{"formula": "SrRh2B2 (strontium rhodium boride)", "sg": "Fddd, #70", "xc": "r²SCAN with spin–orbit coupling", "remark": "The undoped crystal's own electrons and holes change the coefficient by 10 μV/K or more up to 10²¹ per cm³ at 300 K, up to 10²¹ at 600 K and up to 10²¹ at 900 K, and the second set's often at heavier doping and lower temperature too. Those values hang on the overlap, and on giving electrons and holes the same relaxation time. r2SCAN can close a real gap. HSE06 gives these bands no gap", "c-axis Seebeck coefficient αc (undoped, T = 300 K) [μV K⁻¹]": 45, "c-axis Seebeck coefficient αc (undoped, T = 600 K) [μV K⁻¹]": 73, "c-axis Seebeck coefficient αc (undoped, T = 900 K) [μV K⁻¹]": 77}
{"formula": "MgSc6Si2S14", "sg": "P3, #143", "xc": "r²SCAN", "E_f [eV/atom]": -1.67}